With HSE06, we obtain for Cl at an interstitial site in amorphous Zn20Sn20O60 (average over sites) (remark: this method missed its lab check; a learned potential made the glass; often inside a band) a vertical level above valence band (charge 0 to -1) of 3.09 eV and a vertical level below conduction band (charge 0 to -1) of -0.57 eV.